Simulation summary

We ran DFT-r2SCAN on ordered AlP0.5As0.25Sb0.25 [R3m, No. 160] (+3% isotropic strain within the (0001) plane) and found that its calculated direct band gap is 0.988 eV.